DFT results

compound, space group, theory, result
Pd6Ag3Sn, "P2/m, monoclinic", DFT (r2SCAN), unit cell volume (Z = 1) 160.1 Å³
Bi3OsO7, P21, DFT (r2SCAN), volume of the unit cell (22 atoms) 318.1 Å³